First-principles data

r2SCAN+rVV10 predicts that CaMo6Te8 (R-3) has a spin polarisation of the current, negative for the minority spin of 0.00 %, a root-mean-square Fermi velocity of 1.52 10⁵ m/s, a lowest plasma frequency of any direction of 0.71 eV, a resistivity times mean free path of 80.0 10⁻¹⁶ Ω m², a resistivity times mean free path, along the best axis of 67.4 10⁻¹⁶ Ω m² and a resistivity times mean free path, along the worst axis of 128.3 10⁻¹⁶ Ω m².
r2SCAN gives CsCl-type AlPt a spin polarisation of the current, negative for the minority spin of 0.00 %, a lowest plasma frequency of any direction of 8.26 eV, a highest plasma frequency of any direction of 8.26 eV, a resistivity times mean free path of 8.1 10⁻¹⁶ Ω m², a resistivity times mean free path, along the best axis of 8.1 10⁻¹⁶ Ω m² and a resistivity times mean free path, along the worst axis of 8.1 10⁻¹⁶ Ω m².